Calculated properties

Task: estimate the r2SCAN+rVV10 result for Ac3AlS6 in Cmc21.
Answer: total magnetic moment 0.00 μB per formula unit

Q: What does DFT (PBEsol) give for RbAmO<sub>2</sub>F<sub>2</sub> in R-3m (remark: another spin order may be lower)?
A: The total magnetic moment is 4.00 μB per formula unit.

Q: What does DFT (r2SCAN) give for CoFeF<sub>7</sub> in P-1?
A: The total magnetic moment is 0.00 μB per formula unit.

Q: What does DFT (r2SCAN) give for Mg<sub>3</sub>Rh<sub>2</sub>Hg in P4/mmm?
A: The total magnetic moment is 0.00 μB per formula unit.